| Crystal | Space group | Case | Functional | Remark | Result | experiment |
|---|---|---|---|---|---|---|
| ordered Na0.5Li1.5S | P21/m | - | r2SCAN+rVV10 | - | computed energy gap 4.4 eV | - |
| Sc2BPS6 | P-3 | - | r2SCAN+rVV10 | - | layer exfoliation energy 16.2 meV Å⁻² | - |
| GeSn3O8 | P2/m | neutral Sn vacancy (site 1 of 2), 48-atom cell | DFT (PBE) | doubtful: the moment doesn't fit the electron count, so bands are partly filled on this k-mesh | net spin magnetic moment per cell 3.886 μB; max. atomic spin moment m_s 0.411 μB | - |
| Fe2V4O13 (iron tetrapolyvanadate) | C2/m | - | r2SCAN+U | - | theoretical density 2.14 g/cm^3 | Fe2V4O13 (phase not stated): density = 3.12 g/cm³ (crystalline phase) |